First-principles data

| Crystal | Space group | Theory | Remark | Formation enthalpy [eV atom⁻¹] | experiment |
|---|---|---|---|---|---|
| NaCaSb | F-43m | WC | - | -0.77 | - |
| Ti2MoIr2CoAl2 | P-4m2 | r2SCAN meta-GGA | doubtful | -0.76 | - |
| BaCaSnF8 | Cm | DFT (PBEsol) | - | -3.28 | - |
| Sc2Tc2C3 | C2/m | r2SCAN meta-GGA | - | -0.53 | - |
| La4AgGa3 | P4/mmm | r2SCAN meta-GGA | - | -0.53 | - |
| SrBiO3 | C2/c | r2SCAN meta-GGA | - | -1.98 | - |
| LaPd3O4 | Pm-3n | r2SCAN meta-GGA | - | -1.54 | - |
| RbHf4Cl5 | P2/c | r²SCAN+rVV10 | - | -1.64 | - |
| γ-InSe | R3m | BEEF-vdW | - | -0.52 | formation enthalpy -118 kJ/mol (rhombohedral, 298 K) |
| Y4Rh7Ge6 | C2/m | r2SCAN meta-GGA | - | -0.94 | - |
| Pt4Au | C2/m | optB88-vdW | - | 0.03 | - |
| thallium bismuth disulfide (TlBiS2) | R-3m | r2SCAN meta-GGA | - | -0.49 | - |